Calculated properties

formula; symmetry; method; bulk modulus [GPa]
Al5W2; P4/mbm; EAM (force field); 84
As2CuSr2; C2/m; r2SCAN+rVV10; 56